DFT results

Pd6HfPr(112) [P4/mmm], slab: large
functional: BEEF-vdW, on RPBE's structures
H adsorption energy (BEEF-vdW): -0.50 eV
N adsorption energy (BEEF-vdW): 0.72 eV
ΔE_H* − ΔE_N* from BEEF-vdW: -1.212 eV